{"formula": "diamond C(111):H surface (ε = −1%)", "xc": "r2SCAN", "χ [eV]": -1.14}